When trigonal LiBiF$_{6}$ (lithium bismuth fluoride) (space group No. 149) is calculated with r2SCAN, the unit cell volume (8 atoms) is 103.0 Å³.
When LaOs4As12 (space group Im-3) is calculated with r2SCAN, the unit cell volume is 630.7 Å³ and the number of atoms in the cell is 34.
When trigonal Ru$_{2}$Pt intermetallic (space group No. 164) is calculated with PW91, the unit cell volume (Z = 1) is 43.45 Å³.
We ran N12 on trigonal HfZr$_{4}$VN$_{6}$ (hafnium zirconium vanadium nitride) (space group No. 156) (remark: not the ground state; doubtful) and found that its unit cell volume (12 atoms) is 132.6 Å³ and its volume per atom is 11.05 Å³.